Computed values

Q: What does r2SCAN give for tetragonal CdCsBrCl2 (space group P4/mmm) (remark: doubtful: the cell and its end members may not have kept one structure)?
A: The mixing energy relative to CsCdCl3 and CsCdBr3 in the Pm-3m structure is 6.071 meV per atom.